When orthorhombic SrCaSe2S2 in Pnc2 is calculated with vdW-DF-cx, the cell volume is 287.3 Å³, the number of formula units Z is 2 and the volume per atom is 23.94 Å³. We ran r2SCAN on trigonal YAgTe2 (yttrium silver telluride) in P-3m1 and found that its cell volume (Z = 1) is 115.7 Å³ and its volume per atom is 28.91 Å³. We ran MACE-MPA-0 (machine-learned potential) on orthorhombic Fe-Cd-In compound FeCdIn8 in C222 and found that its cell volume (Z = 2) is 513.5 Å³. When orthorhombic Na2CuP (sodium copper phosphide) in Cmcm is calculated with PBEsol, the cell volume is 307.9 Å³ and the number of atoms in the cell is 16.